First-principles data

Compound	Space group	System	Functional	Result
SrNi2Ga2	P4/nmm	-	r2SCAN	imaginary part of the dielectric constant due to interband transitions at 3 eV 7.3; imaginary part of the dielectric constant due to interband transitions at 5 eV 4.3
KCeGaS4	P21/m	-	r2SCAN+rVV10	calculated energy gap 0.5 eV
SrRuIrGe2	I-4m2	-	r2SCAN	DOS at EF with SOC 0.44 per eV per atom
C2/c SrAl4O7(110) on P4/nmm SnO(001)	-	-	r2SCAN+rVV10 with HSE06 band edges	valence band discontinuity ΔEv (positive if higher in SrAl4O7) -2.99 eV; conduction band discontinuity ΔEc (positive if higher in SrAl4O7) 2.35 eV
SrBeTh2N4	Cmcm	-	r2SCAN shifted to the HSE06 gap	n(0) 2.49; electronic contribution to the dielectric constant 6.20; real refractive index (589 nm) 2.64; Δn (long-wavelength limit) 0.070; birefringence at a wavelength of 589 nm 0.120; direct absorption onset at α = 1 μm⁻¹ 2.71 eV
CsZnAs	P4/nmm	-	PBEsol	Hill shear modulus 15.86 GPa; Young's modulus (Voigt–Reuss–Hill average) 37.75 GPa; elastic stiffness c11 56.16 GPa; elastic stiffness c12 9.71 GPa; elastic stiffness c13 11.58 GPa; elastic stiffness c33 21.64 GPa
Cs4BeSb2	R-3m	-	r2SCAN+rVV10 shifted to the HSE06 gap	RI at 589 nm (polarization ⊥ c) 2.59; refractive index n in the crystallographic c direction at λ = 589 nm 3.33
Ca2ScSe3	Immm	on the lattice of Ca2LaSe3	HSE06	calculated energy gap 0.0 eV